Simulation summary

Within r2SCAN+rVV10, Li2Mg(SeO3)2 (space group P-3) is found to have a VB1–VB2 splitting of 0.76 eV.
Ge1 Pd1 Zr1 (space group Pnma, orthorhombic) was studied in r2SCAN meta-GGA, where its formation energy per atom equals -0.95 eV/atom.
Within r2SCAN meta-GGA, Ag1 F6 Sr1 Y1 (space group P3̄1c, trigonal) is found to have a bulk modulus divided by modulus of rigidity of 3.69, a longitudinal sound velocity vL of 4.14 km s⁻¹, a shear wave velocity of 1.85 km s⁻¹, a vm of 2.08 km s⁻¹, a TD of 239 K and a minimum lattice thermal conductivity κ_min of 0.64 W m⁻¹ K⁻¹.
BaCd11 (space group I41/amd) was studied in r2SCAN meta-GGA, where its plasma frequency ωp equals 3.67 eV, its vF,rms equals 7.70 ×10⁵ m/s, its resistivity–mean free path product (ρλ) equals 30.6 ×10⁻¹⁶ Ω m², its ωp,min equals 3.31 eV, its maximum plasma energy ħω_p equals 3.84 eV and its figure of merit ρλ along the optimal transport axis equals 28.5 ×10⁻¹⁶ Ω m².
Within r2SCAN meta-GGA, Ag2 Br2 Hg1 I2 (space group P1, triclinic) ((010) plane strained biaxially by +1.5%, remaining dimensions unchanged) is found to have a min. optical phonon freq. at Γ (imag. as negative) of 22.61 cm⁻¹, an ε∞ (isotropic average) of 4.466 and a polarization-averaged long-wavelength refractive index of 2.113.
Mg1 O6 Pd1 Pt2 (space group Cmmm, orthorhombic) was studied in r2SCAN meta-GGA, where its E_above_hull equals 0.0 meV/atom, its cohesive energy (E_coh) equals 4.57 eV/atom, its mass per unit volume equals 9.20 g/cm3 and its energy of formation including the spin-orbit interaction equals -1.160 eV/atom.
Within HSE06 hybrid DFT, the (010) surface of MgCrO4 (space group C2/m) (ending in 2 O (out of 6 O) over Mg, Cr, 4 O (out of 6 O) and Mg2Cr2O4, from the bulk band edges) is found to have a surface electron affinity χ of 4.46 eV.
Within r2SCAN and HSE06, Cu1 O6 P2 (space group C2/c, monoclinic) is found to have a vibrational frequency with the highest IR intensity of 1232 cm⁻¹, an IIR of the strongest band of 1967 km/mol, a summed IR intensity ΣI_IR of 6797 km/mol and a highest infrared-active longitudinal optical mode frequency of 1357 cm⁻¹.
Within r2SCAN+rVV10, C₁₀H₈N₈Pt (space group C2/c, monoclinic) is found to have an electron effective mass at 14° from the c axis of 24 m0, a b-axis electron effective mass of 27 m0 and a mn* at 14° to the bc-plane normal of 34 m0.
Br10 Cs4 Sr3 (space group I4/mmm, tetragonal) was studied in r2SCAN+rVV10, where its VB1–VB2 splitting equals 0.00 eV.
Within DFT (PBEsol), Pt1 Si1 Ti1 (space group P6̄2m, hexagonal) is found to have a min. optical phonon freq. at Γ (imag. as negative) of 72.43 cm⁻¹.
Within r2SCAN meta-GGA, Ca6Pt3Ag (space group P21/m) is found to have a DOS at EF of 0.47 per eV per atom.
Al1 Ni1 V2 (space group P4/mmm, tetragonal) was studied in r2SCAN meta-GGA, where its minimum Ni–Al interatomic distance equals 2.49 Å and its dNN(V–V) equals 2.49 Å.
N2 Si1 Sr1 (space group C2/c, monoclinic) was studied in r2SCAN meta-GGA, where its hole mass 2° off the bc-plane normal equals 3.0 m0, its mh* (∥ b) equals 3.2 m0 and its hole effective mass mh* at 2° from [001] equals 11 m0.
Within r2SCAN meta-GGA, Au1 Pd2 Sb1 (space group P4/mmm, tetragonal) is found to have a cell volume per atom of 17.5 Å3/atom.
Within r2SCAN meta-GGA, Mg2 Pt1 Sn2 (space group C2/m, monoclinic) is found to have an absorption cross section per unit volume of a small sphere in water from 400 to 700 nm of 14 μm²/μm³ and an absorption cross section per unit volume of a small sphere in water from 700 to 1350 nm of 6.7 μm²/μm³.
Within PET-OMat-S (machine-learned potential), Ge1 Si4 Sn1 (space group Imm2, orthorhombic) is found to have a formation energy per atom of 0.10 eV/atom.
hexagonal-diamond Ge (space group P63/mmc) (-2% uniaxial strain along [1-100]) was studied in HSE06 hybrid DFT, where its theoretical direct band gap equals 0.331 eV.
a W₂C (010) [Pbcn]/Nb₂B₃ (010) [Cmcm] stack was studied in r2SCAN+rVV10, where its separation work equals 4.75 J m-2, its shortest interatomic distance across the interface equals 2.19 Å and its work function difference (W₂C minus Nb₂B₃) equals 0.28 eV.
Within r2SCAN+U, Bi1 Mo1 O4 (space group Pnc2, orthorhombic) (remark: without LO-TO splitting) is found to have a top zone-centre optical mode of 768 cm⁻¹.
Sb4 Si1 Te7 (space group P3̄m1, trigonal) was studied in HSE12s, where its theoretical direct band gap equals 0.465 eV.
Within WC, Mg2NF (space group I41/amd) (+1% biaxial strain in the (110) plane) is found to have a theoretical band gap of 2.15 eV.
Within r2SCAN + SOC, hole-type charge carriers in La1 O9 V3 (space group P2₁/m, monoclinic) (remark: The holes are so heavy that they may hop rather than move in bands, which the calculation assumes) is found to have a S at carrier concentration 1e+18 cm⁻³ and T = 300 K of 759 μV K⁻¹, a S at carrier concentration 1e+19 cm⁻³ and T = 300 K of 561 μV K⁻¹, a S at carrier concentration 1e+20 cm⁻³ and T = 300 K of 363 μV K⁻¹ and a S at carrier concentration 1e+21 cm⁻³ and T = 300 K of 166 μV K⁻¹.
Within rMS-RPBEl, Fe3 Pt2 Rh1 (space group P3m1, trigonal) is found to have an electronic density of states near the Fermi level (within about 0.2 eV) of 1.150 states/eV per atom, a DOS spin polarization near EF of -24.56 % and a maximum site-projected spin moment of 2.971 Bohr magnetons.